Calculations on Ag4SiGeSe2Te4 [Cm, monoclinic] with r²SCAN yield a volume of the conventional unit cell of 692.6 Å³ and a number of formula units Z of 2. With MACE-MPA-0 (machine-learned potential), we obtain for AgZnPO4 [I-4] a unit cell volume (Z = 2) of 202.4 Å³ and a volume per atom of 14.46 Å³. Calculations on InB3N4 [C2/m] with rev-vdW-DF2 yield a volume of the unit cell (Z = 4) of 339.6 Å³. With MACE-MPA-0 (machine-learned potential), we obtain for ZrCaSb2 [R-3m, rhombohedral] a volume of the unit cell (hexagonal axes, 12 atoms) of 339.2 Å³ and a volume per atom of 28.27 Å³. With PBE, we obtain for CuInO [C2/m, monoclinic] a unit cell volume of 435.7 Å³ and a number of atoms in the cell of 24. With r²SCAN, we obtain for Ca2BiO2(AsO4) [Cmc21] a volume of the unit cell (Z = 4) of 587.6 Å³. Calculations on Mg3SSe2 [Immm, orthorhombic] with PET-OMAD-S (machine-learned potential) yield a unit cell volume (12 atoms) of 231.0 Å³ and a volume per atom of 19.25 Å³. With SevenNet-l3i5 (machine-learned potential), we obtain for In3PAsSb [Cm, monoclinic] a unit cell volume of 367.6 Å³, a number of atoms in the cell of 12 and a volume per atom of 30.64 Å³. With WC, we obtain for PbBa2S3 [P-3m1, trigonal] a conventional cell volume of 178.8 Å³ and a number of atoms in the cell of 6. Calculations on CuAuSrSi2 [I-4m2, tetragonal] with r²SCAN yield a volume of the unit cell (Z = 2) of 185.7 Å³. Calculations on MgZrRu4 [F-43m] with LDA yield a volume of the conventional unit cell of 369.6 Å³ and a number of atoms in the cell of 24. With r²SCAN, we obtain for Sc5S2 [C2/c, monoclinic] a unit-cell volume of 567.6 Å³ and a number of atoms in the cell of 28. With PBEsol, we obtain for MnWTa2 [P4/mmm, tetragonal] a unit cell volume (Z = 1) of 61.39 Å³ and a volume per atom of 15.35 Å³. Calculations on NaTe2O6 [Fd-3m] with SevenNet-0 (machine-learned potential) yield a cell volume V (72 atoms) of 1134 Å³ and a volume per atom of 15.76 Å³. Calculations on RbCsTe [F-43m, cubic] with r2SCAN+rVV10 yield a cell volume (Z = 4) of 659.9 Å³. Calculations on Ga2CoFe [P4/mmm, tetragonal] with PBEsol yield a cell volume V of 46.05 Å³ and a number of atoms in the cell of 4. With PBEsol, we obtain for BaSrYNbO6 [I-4] a unit cell volume of 286.4 Å³ and a number of atoms in the cell of 20. Calculations on GaYOSe2 [P4/nmm, tetragonal] with r²SCAN yield a cell volume (10 atoms) of 194.6 Å³. With PBEsol, we obtain for TaSr5Sb3O15 [P3m1, trigonal] a unit cell volume (24 atoms) of 319.1 Å³ and a volume per atom of 13.29 Å³. Calculations on Sn15C [Amm2, orthorhombic] with PBE yield a unit cell volume (Z = 2) of 1074 Å³. With PBEsol, we obtain for Zn2Hg2CdTe5 [I-4m2, tetragonal] a unit cell volume of 633.3 Å³, a number of atoms in the cell of 20 and a volume per atom of 31.67 Å³. Calculations on Sc3TaFe8 [P3m1] with r²SCAN yield a conventional cell volume of 171.5 Å³ and a number of formula units Z of 1. Calculations on Y2C3Sb [C2/m, monoclinic] with r2SCAN+rVV10 yield a conventional cell volume of 2183 Å³ and a number of formula units Z of 20. With r²SCAN, we obtain for Sr2Al2TaNbO10 [P2/c] a unit cell volume of 425.0 Å³ and a number of formula units Z of 2.